First-principles data

## MnTl₆I₈ (No. 162)
r²SCAN+U+rVV10 results
calculated direct gap Eg^dir: 2.55 eV
calculated SOC-corrected band gap: 2.14 eV

## SnNi (No. 194), -1.5% [0001] uniaxial strain
r2SCAN results
remark: without LO-TO splitting
highest phonon wavenumber at q = 0 (without LO–TO splitting): 271 cm^-1

## cubic TiIr₃(111) contact to orthorhombic FeP₂(010)
r²SCAN+rVV10 with HSE06 band edges results
remark: this method failed a lab check: a barrier's change between two metals on one substrate
n-type SBH: 0.31 eV
p-type SBH: 1.30 eV

## Yb₂Cl₃ (No. 12)
r²SCAN+rVV10 results
atomization energy per atom: 4.00 eV/atom
density: 5.48 g/cm^3
formation energy with SOC: -2.284 eV/atom

## Pd₄RhSc₅ (No. 123), +1% equibiaxial strain in (100)
r2SCAN results
c-axis length: 16.59 angstrom
density: 7.005 g/cm^3
mean NN distance: 2.846 angstrom
shortest Rh nearest-neighbour distance: 2.817 angstrom
d_max from Rh to its first coordination shell: 2.817 angstrom
out-of-plane strain ε⊥ for the (100) orientation: -0.937 %

## C₁₈H₁₂CuIN₆S₂ (No. 2)
r²SCAN+rVV10 shifted to the HSE06 gap results
zero-frequency electronic refractive index: 1.91
optical dielectric constant: 3.66
refractive index at a wavelength of 589 nm: 2.01
optical birefringence (λ → ∞): 0.355
birefringence (λ = 589 nm): 0.409
photon energy at which the direct absorption coefficient reaches 1 μm⁻¹: 2.02 eV

## ordered Cd₀.₅Zn₀.₅Se (No. 8)
r²SCAN+rVV10 results
G: 20.6 GPa
Young's modulus: 55.5 GPa
Poisson's ratio: 0.35
density: 5.53 g/cm^3
hydrostatic bulk modulus: 60.3 GPa
elastic anisotropy (universal index): 1.0

## Pd₄RhNi₄ (No. 139)
r2SCAN results
normalized volume derivative of the magnetic moment, (V/M)(dM/dV): 0.34
hydrostatic bulk modulus: 197 GPa

## Ge₂OF₂ (No. 137)
LDA results
remark: doubtful: it includes the strain energy of another functional's geometry
formation energy per atom: -1.8 eV/atom

## SnMgK₂Br₆ (No. 14)
r²SCAN+rVV10 results
electric field gradient Vzz at K: -0.76 ×10²¹ V/m²
asymmetry parameter η of the K EFG tensor: 0.33
magnitude of the K quadrupole coupling constant: 1.11 MHz
maximum potassium nuclear quadrupole resonance (NQR) frequency: 0.564 MHz
electric field gradient Vzz at Mg: 0.197 ×10²¹ V/m²
asymmetry parameter η of the Mg EFG tensor: 0.88

## Ca3Co2Sn7 (Cmmm)
r2SCAN results
3d orbital population per Co atom (occupied states): 8.1
mean energy of the filled cobalt 3d states measured from the Fermi level: -1.66 eV
5s orbital population per Sn atom (occupied states): 1.6
mean energy of the filled tin 5s states measured from the Fermi level: -7.41 eV
5p orbital population per Sn atom (occupied states): 3.0
mean energy of the filled tin 5p states measured from the Fermi level: -2.85 eV

## CrY₂O₆ (No. 121)
HSE06 results
calculated energy band gap: 3.7 eV